Simulation summary

PBE+U run on Sr4WCr3O12 (P4/mmm) finished: unit-cell volume (Z = 1) = 246.6 Å³
rev-vdW-DF2 run on Na2TeBr6 (R-3) finished: unit-cell volume (hexagonal axes, Z = 3) = 837.5 Å³